Computed values

- C8H8O3S (P21/c, no. 14): r2SCAN+rVV10 shifted to the HSE06 gap refractive index along the b axis at 589 nm 1.66, principal refractive index at 589 nm (44° from a) 1.84, refractive index at 589 nm at 43° to the c axis 1.91
- CuBaSi2As3 (Pnma, no. 62): r2SCAN shifted to the HSE06 gap index of refraction along a at a wavelength of 589 nm 3.57, refractive index along the b axis at 589 nm 4.10, c-axis refractive index at 589 nm 4.08
- GaHg2NaF8 (P2/m, no. 10): r2SCAN shifted to the HSE06 gap refractive index at 589 nm at 36° to the c axis 1.56, principal refractive index at 589 nm (35° from a) 1.57, refractive index along the b axis at 589 nm 1.60
- RbPdCr2O8 (P-3): r2SCAN shifted to the HSE06 gap refractive index at 589 nm (E ⊥ c) 2.99, c-axis refractive index at 589 nm 2.38
- RhBa6P2I3 (C2/m, no. 12): r2SCAN+rVV10 shifted to the HSE06 gap refractive index approximately perpendicular to (001) at a wavelength of 589 nm 3.32, principal refractive index at 589 nm (4° from a) 3.57, refractive index along the b axis at 589 nm 3.58
- VHfCa2O6 (P21/c, no. 14): r2SCAN+U shifted to the HSE06 gap RI at 589 nm (almost normal to the bc plane) 2.19, refractive index at 589 nm at 8° to the c axis 2.25, refractive index along the b axis at 589 nm 2.26
- Na3Cr3TiS8 (R-3m): r2SCAN shifted to the HSE06 gap refractive index at 589 nm (E ⊥ c) 2.84, c-axis refractive index at 589 nm 2.65
- Ge4As2Te7 (R-3m, no. 166): r2SCAN+rVV10 shifted to the HSE06 gap refractive index at 589 nm (E ⊥ c) 4.01, c-axis refractive index at 589 nm 4.26